| Compound | Space group | Functional | C44 [GPa] | C55 [GPa] | C66 [GPa] |
|---|---|---|---|---|---|
| SnZnLa₂S₅ | No. 36 | r²SCAN | 26.0 | 52.6 | 31.8 |